First-principles data

| formula | space group | case | method | remark | result |
|---|---|---|---|---|---|
| TlIrCl6 | R-3m, rhombohedral | - | DFT-HSE06 | - | calculated minimum direct band gap 2.02 eV; calculated fundamental gap including spin–orbit effects 1.70 eV; calculated lowest direct bandgap including spin-orbit interaction 1.70 eV |
| Nb2Ru3Sn | Cmmm | - | DFT-r2SCAN | - | ⟨ε2^inter⟩ (800–2500 nm) 21 |
| YCu3Rh4O12 | Im-3 | - | r²SCAN+U | - | density of states at the Fermi energy 0.17 per eV per atom |
| TiTaV2Ge2 | P4mm, tetragonal | - | DFT-r2SCAN | - | density of states N(E) averaged over approximately EF ± 0.2 eV 0.390 states/eV per atom; unscreened plasma energy averaged over polarisation directions 3.523 eV; unscreened plasma energy in the basal plane 3.919 eV; Drude ħω_p (c-axis component) 2.555 eV; orientationally averaged ρλ figure of merit 17.70 10⁻¹⁶ Ω m²; (ρλ)_ab 14.89 10⁻¹⁶ Ω m² |
| Ca3Ni4As4 | Pmmm, orthorhombic | - | DFT-r2SCAN | - | mean net atomic charge of Ca from Bader analysis 1.41 e; mean net atomic charge of Ni from Bader analysis -0.20 e; mean net atomic charge of As from Bader analysis -0.85 e |
| Pb2SnZnSe4 | P4/mmm, tetragonal | - | DFT-r2SCAN | - | formation energy per atom -0.49 eV atom⁻¹ |
| Ba3IrN3 | P6_3/m, hexagonal | - | DFT-r2SCAN | - | density of states at the Fermi energy 0.30 per eV per atom |
| LiBa2AlO4 | P2_1/m, monoclinic | - | DFT-r2SCAN | - | principal component of the electric field gradient at the lithium site 0.49 ×10²¹ V/m²; EFG asymmetry (Li) 0.02; magnitude of the Li quadrupole coupling constant 0.470 MHz; position of the highest-frequency peak in the lithium NQR spectrum 0.235 MHz; principal component of the electric field gradient at the aluminum site -0.84 ×10²¹ V/m²; EFG asymmetry (Al) 0.39 |
| MgCd5S2Te4 | P1 | neutral Mg-on-Cd antisite (site 3 of 5), 24-atom cell, from the pure elements | LAK | doubtful: it includes the strain energy of another functional's geometry | E_form -0.98 eV |
| PbO | Pnma, orthorhombic | - | r²SCAN+rVV10 | - | me*[001] 0.22 mₑ; electron effective mass along the b axis 0.35 mₑ; electron effective mass along [100] 0.48 mₑ |
| TaCrIr2 | P4/mmm, tetragonal | - | DFT-r2SCAN | - | density of states at the Fermi energy 0.32 per eV per atom |
| Mg6CoVO8 | P4/mmm, tetragonal | - | r²SCAN+U | - | 3d orbital population per Co atom (occupied states) 7.2; centre of gravity of the occupied Co 3d states with respect to the top of the valence band -4.62 eV; 3d orbital population per V atom (occupied states) 3.6; centre of gravity of the occupied V 3d states with respect to the top of the valence band -1.33 eV; 2p orbital population per O atom (occupied states) 5.4; centre of gravity of the occupied O 2p states with respect to the top of the valence band -5.29 eV |
| Ag2InGaTe4 | I-4, tetragonal | - | r²SCAN and r²SCAN+rVV10 | - | ion-clamped dielectric constant 9.82; ionic contribution to the dielectric constant 2.27; RI 3.13; n_max − n_min 0.027; reflectance in the transparent region below the gap 0.266; electronic contribution to the polarizability 45.3 Å³ per formula unit |
| Ca5Pb3 | P6_3/mcm, hexagonal | - | DFT-r2SCAN | - | real part of the dielectric constant at a wavelength of 633 nm 3.5; imaginary part of the dielectric function at 633 nm 16 |
| Pd2PTe2 | P6_3/mmc, hexagonal | - | r²SCAN+rVV10 | - | calculated VBM–CBM gap 0.00 eV |
| BiMgVO5 | P2_1/c, monoclinic | - | DFT-r2SCAN | - | shortest V–O distance 1.68 Å; shortest Mg–O distance 2.03 Å; shortest Bi–O distance 2.14 Å |
| Nb32N3 | P2/m, monoclinic | - | DFT-r2SCAN | - | Nb 4d contribution to N(EF) in states per eV per Nb atom 0.86; N 2p contribution to N(EF) in states per eV per N atom 0.085 |
| Er2Au2Sn | P4_2/mnm, tetragonal | - | DFT-r2SCAN | - | bulk elastic modulus 93 GPa |
| LaGaSe2 | P21/m | - | DFT-HSE06 | - | calculated minimum vertical band gap 2.149 eV |
| Cr2TiO5 | C2/c | - | DFT-r2SCAN | - | total magnetic moment per atom 0.00 Bohr magnetons per atom |
| Mn(SO4)(OH)·2H2O | P2_1/c, monoclinic | - | r²SCAN+U+rVV10 | - | single-crystal elastic constant C11 87.2 GPa; single-crystal elastic constant C12 34.8 GPa; single-crystal elastic constant C13 32.0 GPa; single-crystal elastic constant C22 115 GPa; single-crystal elastic constant C23 32.7 GPa; single-crystal elastic constant C33 68.7 GPa |
| cubic tetrairon nitride (111)/fcc platinum (111) stack | - | - | r²SCAN+rVV10 | - | interface separation energy 5.31 J m-2; d_min (film–substrate) 2.57 Å; work function difference (Fe4N minus Pt) -1.31 eV |
| AgSbTe2 | R-3m | - | HSE06 + SOC | - | ratio of electrical conductivity to relaxation time at 300 K without doping 55 ×10¹⁸ per Ω m s; ratio of electrical conductivity to relaxation time at 600 K without doping 70 ×10¹⁸ per Ω m s; ratio of electrical conductivity to relaxation time at 900 K without doping 89 ×10¹⁸ per Ω m s |
| TiIn2AlO6 | R3, rhombohedral | - | DFT-r2SCAN | - | crystallographic density Dx 6.072 g/cc; mean distance to the closest neighbouring atom 1.978 Å; a-axis lattice constant 5.254 Å; c lattice constant 13.74 Å; average Ti-site bond length (6 nearest neighbors) 2.059 Å |